DFT results

We ran DFT (r2SCAN) on AlCr5Se8 (F-43m) and found that its distance to the convex hull is 0.0 meV per atom, its cohesive energy Ec is 3.80 eV per atom and its density ρ is 5.12 g/cm^3.
We ran DFT (r2SCAN) on CuPt3Si4Y2 (P-4m2, #115) and found that its ρλ product along the least favorable axis is 19.8 ×10⁻¹⁶ Ω m².
We ran DFT (r2SCAN) on Ba3Ge4Sn2 (C2/m, #12) and found that its Im ε_inter at ħω = 3 eV is 18 and its Im ε_inter at ħω = 5 eV is 7.9.
We ran DFT (r2SCAN) on KHoSiS4 (P21) and found that its mh* (∥ b) is 0.99 m_e, its m*h (9° off [10−1]) is 2.7 m_e and its m*h (9° off [101]) is 9.1 m_e.